r2SCAN predicts that barium selenate (space group I4$_{1}$/a) (at 300 K) has a ρc_v of 1.98 MJ/(m³ K).
r2SCAN predicts that diphosphorus pentoxide (space group Fdd2) (at 300 K) has a ρc_v of 1.95 MJ/(m³ K).